Simulation summary

Formula	Space group	System	Functional	Remark	Result	lab value
O12Sc5WY	P1	(001) in-plane biaxial strain of -1%	r²SCAN	-	lowest zone-center optical phonon frequency (negative if imaginary) 131.5 1/cm; direction-averaged optical dielectric constant 4.701; polarization-averaged long-wavelength refractive index 2.168	-
ordered Ba0.8Ca0.2Se	R-3m	-	r²SCAN	-	lowest zone-center optical phonon frequency (negative if imaginary) 41.06 1/cm	-
AlCo2Mn	P4/mmm	-	GAM	doubtful	lowest zone-center optical phonon frequency (negative if imaginary) 132.4 1/cm	-
Ca2GaO6Pt	R-3	under 12 GPa	HSE06	-	lowest zone-center optical phonon frequency (negative if imaginary) 74.64 1/cm	-
Sr4TlZn	P4/mmm	-	PBEsol	-	lowest zone-center optical phonon frequency (negative if imaginary) 32.51 1/cm	-
SiC	Cmmm	at 9 GPa	PBEsol+D3(BJ)	-	lowest zone-center optical phonon frequency (negative if imaginary) 203.2 1/cm	-
Y3Zn	P4/mmm	-	PBEsol	-	lowest zone-center optical phonon frequency (negative if imaginary) 99.98 1/cm; basal-plane ρe-ph at room temperature 50.81 micro-ohm cm; phonon-limited resistivity along the c axis at room temperature 92.57 micro-ohm cm; dimensionless electron–phonon coupling λel-ph 0.508; electron mean free path (EMFP) at room temperature 2.964 nm	-
MgSnTe2	R-3m	-	PET-OMAD-S (machine-learned potential)	-	lowest zone-center optical phonon frequency (negative if imaginary) 47.06 1/cm	-
double perovskite AlO6Sr2Ta	Fm-3m	-	LDA	-	lowest zone-center optical phonon frequency (negative if imaginary) -63.33 1/cm	-
Ga2MgSe4	I-42m	-	PET-MAD-S 1.6 (machine-learned potential)	-	lowest zone-center optical phonon frequency (negative if imaginary) 84.55 1/cm	-
Bi2MgRb2Sr	P-4m2	-	LDA	-	lowest zone-center optical phonon frequency (negative if imaginary) 44.10 1/cm	-
BaSrGa2Al2	P4mm	-	SevenNet-0 (machine-learned potential)	-	lowest zone-center optical phonon frequency (negative if imaginary) 51.96 1/cm	-
CuPtSb	F-43m	-	LDA	-	lowest zone-center optical phonon frequency (negative if imaginary) 140.2 1/cm	-
Ge2N2O	Cmc21	+3% uniaxial deformation along [010]	r2SCAN+D3(BJ)-ATM	-	lowest zone-center optical phonon frequency (negative if imaginary) 143.6 1/cm; direction-averaged optical dielectric constant 3.836; polarization-averaged long-wavelength refractive index 1.959	Ge2N2O (phase not stated): refractive index 1.8 (film, GeO2 layer nitrided by long ammonia anneal)
Al2GaP2Sb	Imm2	-	PET-OMAD-S+D3(BJ) (machine-learned potential)	-	lowest zone-center optical phonon frequency (negative if imaginary) 64.68 1/cm; direction-averaged lattice contribution to the thermal conductivity at room temperature 21.50 W/(m·K); Tr(κL)/3 at room temperature with zero isotopic mass variance 21.86 W/(m·K)	-
MgRuNiAl	F-43m	-	LDA	-	lowest zone-center optical phonon frequency (negative if imaginary) 199.7 1/cm	-
ScTe4	P4/mcc	-	PET-MAD-S 1.6 (machine-learned potential)	-	lowest zone-center optical phonon frequency (negative if imaginary) 51.21 1/cm	-
CRhW2	P63/mmc	-	PBEsol	-	lowest zone-center optical phonon frequency (negative if imaginary) 49.97 1/cm; basal-plane ρe-ph at room temperature 21.79 micro-ohm cm; phonon-limited resistivity along the c axis at room temperature 22.69 micro-ohm cm; dimensionless electron–phonon coupling λel-ph 0.631; electron mean free path (EMFP) at room temperature 3.890 nm	-
CuO	P42/mmc	in the AgO lattice	BLYP	-	lowest zone-center optical phonon frequency (negative if imaginary) 100.6 1/cm	-
C2F6Hg2O6S2	P-1	at 6 GPa	rVV10	doubtful: the cell isn't fully relaxed	lowest zone-center optical phonon frequency (negative if imaginary) 34.90 1/cm	-
MgAg2SiSe4	I-4	on the lattice of MgAg2SiS4	r²SCAN	-	lowest zone-center optical phonon frequency (negative if imaginary) -46.30 1/cm; direction-averaged optical dielectric constant 6.414; polarization-averaged long-wavelength refractive index 2.533; optical anisotropy Δn (ne − no) -0.092	-
MnP-type PW	-	(001) in-plane biaxial strain of +1.5%	PET-OMAD-S (machine-learned potential)	-	lowest zone-center optical phonon frequency (negative if imaginary) 129.4 1/cm	-
H6KLuRu	F-43m	-	r2SCAN+D3(BJ)-ATM	-	lowest zone-center optical phonon frequency (negative if imaginary) 88.62 1/cm; direction-averaged optical dielectric constant 4.876; polarization-averaged long-wavelength refractive index 2.208; optical anisotropy Δn (ne − no) 0.000	-
ScLi2Sb	P4/mmm	-	PBEsol	-	lowest zone-center optical phonon frequency (negative if imaginary) 114.0 1/cm	-
Hf2RhAu	P4/mmm	-	PBEsol	-	lowest zone-center optical phonon frequency (negative if imaginary) 72.60 1/cm	-
Sr4SnTe5	I4/mmm	+1.5% uniaxial strain along [001]	PBEsol	-	lowest zone-center optical phonon frequency (negative if imaginary) -52.06 1/cm	-
CdTe3Zn2	Cc	(001) in-plane biaxial strain of -1.5%	r²SCAN	-	lowest zone-center optical phonon frequency (negative if imaginary) 36.30 1/cm; direction-averaged optical dielectric constant 7.762; polarization-averaged long-wavelength refractive index 2.786	-
TeZn	P6422	+2.25% shear deformation between [0001] and [1-100]	PET-OMAD-S (machine-learned potential)	-	lowest zone-center optical phonon frequency (negative if imaginary) 46.99 1/cm	-
NbVW	P-3m1	+5.4% shear deformation between [0001] and [1-100]	r²SCAN	-	lowest zone-center optical phonon frequency (negative if imaginary) 130.6 1/cm	-
SrAuAs	P-6m2	on the lattice of SrAuP	PET-MAD-S 1.6 (machine-learned potential)	-	lowest zone-center optical phonon frequency (negative if imaginary) 47.80 1/cm	-
Co5MnTl6	Cmmm	-	PET-OMat-S (machine-learned potential)	-	lowest zone-center optical phonon frequency (negative if imaginary) 41.23 1/cm	-
GePTe3	R-3	(0001) in-plane biaxial strain of -1.5%	LDA	-	lowest zone-center optical phonon frequency (negative if imaginary) 59.39 1/cm	-